DFT results

InNbO4 (F-43m) by GGA-PBEsol → unit-cell volume (24 atoms) 704.2 Å³
YRu2GeSi (I4mm) by HSE12+SOC → unit-cell volume (10 atoms) 168.6 Å³, volume per atom 16.86 Å³